Computed values

Crystal; Space group; Functional; Result
Li₂Sc₂TiS₆; C2/m; r2SCAN + SOC; "valence spin splitting 0.00 meV; valence spin splitting coefficient α 0.00 eV Å; conduction spin splitting 0.00 meV; conduction spin splitting coefficient α 0.00 eV Å"
ordered In₀.₇₅Al₀.₂₅N; Cm; r2SCAN+rVV10; net moment 0.00 μB/atom